| compound | symmetry | theory | remark | ω$_{max}$(Γ) [1/cm] |
|---|---|---|---|---|
| hexagonal Ba1 Pd1 Sn1 | #194 | vdW-DF-C09 | without LO-TO splitting | 174 |
| Cd2GaBiO6 | R3 | DFT (r2SCAN) | without LO-TO splitting | 639 |